Compound, Space group, Theory, B0 [GPa]
RhTaO4, Cmmm, r2SCAN, 254
PbCdSeTe, R3m, PBEsol, 56
Co3RhAl4, Im-3m, r2SCAN, 202
MgCoGe, P4/nmm, HSE06, 101